| Compound | Symmetry | Method | Result |
|---|---|---|---|
| tetragonal Cu₂CaGeSe₄ | I4̄2m | r²SCAN | average Bader volume of Ca 15.8 Å^3; average Bader volume of Cu 16.2 Å^3; average Bader volume of Ge 16.0 Å^3; average Bader volume of Se 31.9 Å^3 |
| monoclinic FeMnTe₄ | P2/m | r2SCAN+rVV10 | average Bader volume of Mn 12.4 Å^3; average Bader volume of Fe 12.4 Å^3; average Bader volume of Te 31.9 Å^3 |
| monoclinic ZnMgRbCl₅ | C2/c | r2SCAN+rVV10 | average Bader volume of Rb 26.9 Å^3; average Bader volume of Mg 5.6 Å^3; average Bader volume of Zn 12.6 Å^3; average Bader volume of Cl 32.3 Å^3 |
| trigonal Ga₂Ni₂Mg | P3̄m1 | r²SCAN | average Bader volume of Mg 5.6 Å^3; average Bader volume of Ni 16.4 Å^3; average Bader volume of Ga 16.7 Å^3 |
| Sc3GaO6 | R-3 | r²SCAN | average Bader volume of Sc 8.6 Å^3; average Bader volume of Ga 6.9 Å^3; average Bader volume of O 13.5 Å^3 |
| orthorhombic AlZr₄Sc₃ | Immm | r²SCAN | average Bader volume of Sc 14.7 Å^3; average Bader volume of Zr 27.3 Å^3; average Bader volume of Al 29.6 Å^3 |
| hexagonal PtSc₆As₂ | P6̄2m | r²SCAN | average Bader volume of Sc 13.3 Å^3; average Bader volume of Pt 38.5 Å^3; average Bader volume of As 32.9 Å^3 |
| monoclinic Sc₄ZnSe₂S | P2/m | r²SCAN | average Bader volume of Zn 27.7 Å^3; average Bader volume of Sc 11.6 Å^3; average Bader volume of Se 28.9 Å^3; average Bader volume of S 26.0 Å^3 |
| Ba2MgHfSe5 | Cmc21 | r2SCAN+rVV10 | average Bader volume of Ba 26.8 Å^3; average Bader volume of Mg 6.6 Å^3; average Bader volume of Hf 13.9 Å^3; average Bader volume of Se 36.1 Å^3 |